Computed values

gallium orthotantalate in Cmmm by HISS → unit cell volume 128.5 Å³, number of atoms in the cell 12, volume per atom 10.71 Å³
RbBaAs in P-62m by MS-B86bl → cell volume (9 atoms) 350.3 Å³, volume per atom 38.92 Å³
Mg4SrK in F-43m by r2SCAN meta-GGA → unit cell volume 777.0 Å³, number of formula units Z 4
RuCo3Ta2 in R-3m by PET-OMat-S (machine-learned potential) → unit cell volume (hexagonal axes) 241.0 Å³, number of formula units Z 3
Zn2STe in P3m1 by Stillinger-Weber (force field) → unit cell volume 97.11 Å³, number of formula units Z 1, volume per atom 24.28 Å³
C13H8N2OTe in C2 by r2SCAN+rVV10 → unit-cell volume 1104 Å³, number of atoms in the cell 100, volume per atom 11.04 Å³
rock-salt vanadium(III) nitride in Fm-3m by WC → cell volume 68.64 Å³, number of atoms in the cell 8
ZnSnCdO3 in P4mm by rev-vdW-DF2 → unit cell volume 187.7 Å³, number of atoms in the cell 12
Sn2Si5 in C2/m by DFT (PBEsol) → unit-cell volume 662.8 Å³, number of formula units Z 4
IrMg2Si2 in P4/mbm by r2SCAN meta-GGA → cell volume V 160.8 Å³, number of atoms in the cell 10
Al2GaAs2Sb in P3m1 by r2SCAN meta-GGA → cell volume V (6 atoms) 149.9 Å³
Pt3Rh6Mo2Cr in C2/m by r2SCAN meta-GGA → unit cell volume (Z = 2) 343.4 Å³
BaMgB2O5 in C2 by DFT (PBEsol) → cell volume V (Z = 2) 233.1 Å³
SnCsFBr2 in P21/m by PBEsol+D3(BJ) → volume of the conventional unit cell 287.0 Å³, number of formula units Z 2
CdSiF6 in R-3 by r2SCAN meta-GGA → unit cell volume (hexagonal axes) 295.0 Å³, number of atoms in the cell 24
rutile hafnium(IV) oxide by DFT (PBEsol) → conventional cell volume 74.41 Å³, number of formula units Z 2
GeSi13 in R3m by r2SCAN+rVV10 → volume of the unit cell (hexagonal axes) 849.4 Å³, number of formula units Z 3, volume per atom 20.22 Å³
In3N2P in Imm2 by DFT (PBEsol) → unit cell volume 219.4 Å³, number of formula units Z 2
Pb2Fr3F7 in I4/mmm by r2SCAN meta-GGA → cell volume V (Z = 2) 587.3 Å³
GaTi2P in R-3m by r2SCAN meta-GGA → unit cell volume (hexagonal axes, Z = 3) 196.3 Å³
Ga5Bi3O12 in Ia-3d by r2SCAN meta-GGA → volume of the unit cell (160 atoms) 1970 Å³, volume per atom 12.31 Å³
TaScSr2O6 in P4/mmm by r2SCAN meta-GGA → unit cell volume (10 atoms) 133.7 Å³
ScNiAs in P63/mmc by r2SCAN meta-GGA → unit cell volume (12 atoms) 189.6 Å³
half-Heusler lithium zinc arsenide by DFT (PBEsol) → unit-cell volume 204.1 Å³, number of formula units Z 4, volume per atom 17.01 Å³
tolovkite (IrSbS) in P213 by r2SCAN meta-GGA → volume of the conventional unit cell (Z = 4) 224.1 Å³, volume per atom 18.68 Å³
AuBa2O4 in I4/mmm by SevenNet-l3i5 (machine-learned potential) → cell volume 240.7 Å³, number of formula units Z 2
Zr3NaN4 in Cmmm by r2SCAN meta-GGA → cell volume V (Z = 2) 194.4 Å³, volume per atom 12.15 Å³
tungsten monophosphide in P-6m2 by PET-OMAD-S (machine-learned potential) → unit cell volume 28.49 Å³, number of atoms in the cell 2
SnCu4Mg3 in I4/mmm by PET-OMat-S (machine-learned potential) → unit cell volume (16 atoms) 253.7 Å³
Re5S6Se4 in Cm by r2SCAN+D3(BJ) → conventional cell volume 567.2 Å³, number of formula units Z 2
Ag10TiHf in I4/mmm by SevenNet-0 (machine-learned potential) → volume of the conventional unit cell 438.0 Å³, number of formula units Z 2
Au2Ti3 in I4/mmm by SevenNet-l3i5 (machine-learned potential) (remark: doubtful: it relaxed to a cell whose proportions differ from the given one's by over 8%) → unit cell volume (10 atoms) 172.0 Å³